First-principles data

MoP2 (Cmc21) | HSE12s | conventional cell volume (12 atoms) 171.8 Å³
YPt4Cu6Au2 (Immm, orthorhombic) | r²SCAN | cell volume (26 atoms) 382.5 Å³ | volume per atom 14.71 Å³
SrZrRh2 (P4/mmm, tetragonal) | MS0 | unit-cell volume (4 atoms) 81.28 Å³
Tl2PbNiO6 (C2, monoclinic) | r2SCAN+U | conventional cell volume (20 atoms) 257.8 Å³
TaCu (Pm-3m, cubic) | BLYP | unit cell volume 31.44 Å³ | number of atoms in the cell 2 | volume per atom 15.72 Å³
ZnSn2GeO4 (Cm, monoclinic) | rev-vdW-DF2 | unit cell volume (Z = 2) 243.3 Å³
MgBi2SnO6 (Cm, monoclinic) | GGA-PBE | unit-cell volume (20 atoms) 289.2 Å³ | volume per atom 14.46 Å³
Cs2CoNpO6 (I4/mmm) | r2SCAN+U | unit cell volume 350.6 Å³ | number of atoms in the cell 20 | volume per atom 17.53 Å³
LaScSb4 (Amm2, orthorhombic) | GGA-PBE | volume of the unit cell 329.0 Å³ | number of formula units Z 2
ordered AlSb0.5As0.5 (I-42d, tetragonal) | HSE06+D3 | unit cell volume 399.0 Å³ | number of atoms in the cell 16 | volume per atom 24.94 Å³
V3Mo5 (P4/mmm, tetragonal) | r²SCAN | unit cell volume (8 atoms) 117.1 Å³
VGaF3 (Pm-3m, cubic) | GGA-PBEsol | unit cell volume (Z = 1) 67.50 Å³
ScCrF5 (C2/c, monoclinic) | r2SCAN+U+rVV10 | cell volume 374.4 Å³ | number of atoms in the cell 28 | volume per atom 13.37 Å³
Nb5Rh4B6 (Cc, monoclinic) | r²SCAN | unit cell volume 704.4 Å³ | number of atoms in the cell 60 | volume per atom 11.74 Å³
CSi5 (C2/m, monoclinic) | PET-OMat-S (machine-learned potential) | volume of the conventional unit cell (Z = 4) 401.6 Å³
InGa2Al2P5 (I-4m2, tetragonal) | GGA-PBEsol (remark: doubtful: it relaxed to a cell whose proportions differ from the given one's by over 8%) | unit-cell volume 424.6 Å³ | number of formula units Z 2 | volume per atom 21.23 Å³